Calculated properties

Compound & Symmetry & Method & Computed band-gap energy [eV] \\
\hline
NbTeS$_4$ & #2 & HSE06 & 1.04 \\
Li5Cd2In2Bi5 & C2/m & r2SCAN+rVV10 & 0.00 \\
CoSe & F-43m & HSE06 & 2.38 \\
rock-salt cobaltous oxide & - & vdW-DF3-opt2 & 0.00 \\
Te$_2$Se & #160 & GW (G0W0@HSE06) & 0.79 \\
AgAu$_2$Y$_3$ & #123 & HSE06 & 0.00 \\
BaSeBr & #71 & HLE16 & 2.29 \\
W$_2$Mo$_2$Se$_3$S$_5$ & #8 & DD-r2SCANH & 1.37 \\